Calculated properties

At the r2SCAN meta-GGA level, Nb7Ru6B8 (P6/m) shows a heat capacity at 50 K and constant volume of 46 J/(mol K), a heat capacity at 100 K and constant volume of 176 J/(mol K), a heat capacity at 200 K and constant volume of 334 J/(mol K), a heat capacity at 298 K and constant volume of 414 J/(mol K), a heat capacity at 600 K and constant volume of 489 J/(mol K) and a heat capacity at 1000 K and constant volume of 510 J/(mol K).
According to r2SCAN meta-GGA, LiBaBS3 (P21/c) has a heat capacity at 50 K and constant volume of 39.0 J/(mol K), a heat capacity at 100 K and constant volume of 73.8 J/(mol K), a heat capacity at 200 K and constant volume of 108.6 J/(mol K), a heat capacity at 298 K and constant volume of 124.2 J/(mol K), a heat capacity at 600 K and constant volume of 141.0 J/(mol K) and a heat capacity at 1000 K and constant volume of 146.4 J/(mol K).
According to r2SCAN+U, RbVO(PO4) (P2_12_12_1) has a heat capacity at 50 K and constant volume of 36.0 J/(mol K), a heat capacity at 100 K and constant volume of 69.6 J/(mol K), a heat capacity at 200 K and constant volume of 112.0 J/(mol K), a heat capacity at 298 K and constant volume of 137.6 J/(mol K), a heat capacity at 600 K and constant volume of 175.2 J/(mol K) and a heat capacity at 1000 K and constant volume of 189.6 J/(mol K).
At the r2SCAN+rVV10 level, NdTe (Fm-3m) shows a heat capacity at 50 K and constant volume of 27.2 J/(mol K), a heat capacity at 100 K and constant volume of 41.4 J/(mol K), a heat capacity at 200 K and constant volume of 47.4 J/(mol K), a heat capacity at 298 K and constant volume of 48.8 J/(mol K), a heat capacity at 600 K and constant volume of 49.6 J/(mol K) and a heat capacity at 1000 K and constant volume of 49.8 J/(mol K). In experiments on it, the heat capacity is 11.995 cal/(mol K) (298 K).
According to r2SCAN+rVV10, Ba2ZnSbAs (P2_1/m) has a heat capacity at 50 K and constant volume of 67.0 J/(mol K), a heat capacity at 100 K and constant volume of 101.5 J/(mol K), a heat capacity at 200 K and constant volume of 118.0 J/(mol K), a heat capacity at 298 K and constant volume of 121.5 J/(mol K), a heat capacity at 600 K and constant volume of 124.0 J/(mol K) and a heat capacity at 1000 K and constant volume of 124.5 J/(mol K).
At the r2SCAN+rVV10 level, WCl6 (P-3m1) shows a heat capacity at 50 K and constant volume of 58.1 J/(mol K), a heat capacity at 100 K and constant volume of 102.9 J/(mol K), a heat capacity at 200 K and constant volume of 145.6 J/(mol K), a heat capacity at 298 K and constant volume of 159.6 J/(mol K), a heat capacity at 600 K and constant volume of 170.8 J/(mol K) and a heat capacity at 1000 K and constant volume of 172.9 J/(mol K). In experiments on WCl6 (R-3), the heat capacity is 175.4 J/(mol K) (298 K).
At the r2SCAN meta-GGA level, Ca2BiGaO6 (P2_1/c) shows a heat capacity at 50 K and constant volume of 27 J/(mol K), a heat capacity at 100 K and constant volume of 85 J/(mol K), a heat capacity at 200 K and constant volume of 164 J/(mol K), a heat capacity at 298 K and constant volume of 201 J/(mol K), a heat capacity at 600 K and constant volume of 235 J/(mol K) and a heat capacity at 1000 K and constant volume of 244 J/(mol K).
According to r2SCAN meta-GGA, SrCa(CO3)2 (Pmc21) has a heat capacity at 50 K and constant volume of 31 J/(mol K), a heat capacity at 100 K and constant volume of 85 J/(mol K), a heat capacity at 200 K and constant volume of 134 J/(mol K), a heat capacity at 298 K and constant volume of 161 J/(mol K), a heat capacity at 600 K and constant volume of 208 J/(mol K) and a heat capacity at 1000 K and constant volume of 231 J/(mol K).
At the r2SCAN meta-GGA level, ruarsite (RuAsS) shows a heat capacity at 50 K and constant volume of 7.2 J/(mol K), a heat capacity at 100 K and constant volume of 29.4 J/(mol K), a heat capacity at 200 K and constant volume of 55.8 J/(mol K), a heat capacity at 298 K and constant volume of 65.1 J/(mol K), a heat capacity at 600 K and constant volume of 72.3 J/(mol K) and a heat capacity at 1000 K and constant volume of 73.8 J/(mol K).
According to r2SCAN meta-GGA, Sr6HfO8 (Fm-3m) has a heat capacity at 50 K and constant volume of 64 J/(mol K), a heat capacity at 100 K and constant volume of 162 J/(mol K), a heat capacity at 200 K and constant volume of 278 J/(mol K), a heat capacity at 298 K and constant volume of 322 J/(mol K), a heat capacity at 600 K and constant volume of 360 J/(mol K) and a heat capacity at 1000 K and constant volume of 369 J/(mol K).
According to r2SCAN+rVV10, ZrTeS2 (P2_1/m) has a heat capacity at 50 K and constant volume of 24.4 J/(mol K), a heat capacity at 100 K and constant volume of 55.2 J/(mol K), a heat capacity at 200 K and constant volume of 83.2 J/(mol K), a heat capacity at 298 K and constant volume of 91.6 J/(mol K), a heat capacity at 600 K and constant volume of 97.6 J/(mol K) and a heat capacity at 1000 K and constant volume of 98.8 J/(mol K).
According to r2SCAN meta-GGA, hexagonal Mn3Sn has a heat capacity at 50 K and constant volume of 28.8 J/(mol K), a heat capacity at 100 K and constant volume of 67.2 J/(mol K), a heat capacity at 200 K and constant volume of 89.6 J/(mol K), a heat capacity at 298 K and constant volume of 95.2 J/(mol K), a heat capacity at 600 K and constant volume of 98.4 J/(mol K) and a heat capacity at 1000 K and constant volume of 99.2 J/(mol K).